First-principles data

Q: What does LDA give for BaSrPb4As4 [P2/m]?
A: The unit cell volume (10 atoms) is 293.6 Å³.

Q: What does r2SCAN+rVV10 give for AgAlCl4 [No. 7]?
A: The volume of the conventional unit cell (12 atoms) is 313.0 Å³.